Ba₂BO₃Cl (space group P-3m1, No. 164) by r2SCAN -> reciprocal of the direction-averaged inverse hole effective mass 1.741 m₀, frequency of the highest optical mode at Γ in the computed cell 1217 cm-1
CsAs₄N₃O₆ (space group P6/mmm, No. 191), +5.4% [1-100]/[11-20] shear strain by HSE06 (remark: doubtful) -> reciprocal of the direction-averaged inverse hole effective mass 2.254 m₀
Na₂H₂Cl₃F (space group Pm, No. 6) by PBEsol (remark: doubtful) -> reciprocal of the direction-averaged inverse hole effective mass 2.504 m₀
Ba2SF2 (space group P-3m1) by AM05 (remark: doubtful) -> reciprocal of the direction-averaged inverse hole effective mass 2.302 m₀
Cu₈SF₆ (space group R-3, No. 148) by LDA+U (remark: doubtful: the gap is so narrow that the bands may be inverted) -> reciprocal of the direction-averaged inverse hole effective mass 1.604 m₀
HfSe₂Cl₂ (space group P-1, No. 2) by rVV10 -> reciprocal of the direction-averaged inverse hole effective mass 1.907 m₀, Hill-averaged shear modulus G_H 13.90 GPa, Hill-averaged Young's modulus 35.80 GPa, Poisson's ratio (Hill) 0.288
MgBaNH (space group P6₃mc, No. 186) by r2SCAN (remark: doubtful) -> reciprocal of the direction-averaged inverse hole effective mass 1.719 m₀
SnBiO2Br (space group I4mm) by rev-vdW-DF2 -> reciprocal of the direction-averaged inverse hole effective mass 1.204 m₀, Hill-averaged shear modulus G_H 25.32 GPa, Hill-averaged Young's modulus 63.16 GPa, C11 104.5 GPa, C12 66.94 GPa
Al₄BP₅ (space group R3m, No. 160) by LDA -> reciprocal of the direction-averaged inverse hole effective mass 0.335 m₀
CBrAs (space group R3m), -1.5% biaxial strain in the (0001) plane by r2SCAN+D3(BJ) -> reciprocal of the direction-averaged inverse hole effective mass 1.014 m₀, E_strain 0.724 meV per atom, average in-plane stress (tensile positive) -0.272 GPa
calcium nickel oxide CaNiO₂ (space group P4/mmm, No. 123) by LDA+U -> reciprocal of the direction-averaged inverse hole effective mass 1.043 m₀, highest spin moment of any atom 1.650 μB
B3N2As (space group R32) by r2SCAN+rVV10 -> reciprocal of the direction-averaged inverse hole effective mass 1.017 m₀